DFT results

Task: estimate the DFT (LDA) result for Ga3PAs2 (space group No. 119).
Answer: unit cell volume (Z = 2) 256.1 Å³ and volume per atom 21.34 Å³

Task: estimate the r2SCAN+rVV10 result for SbOF (space group No. 129).
Answer: conventional cell volume (Z = 2) 81.36 Å³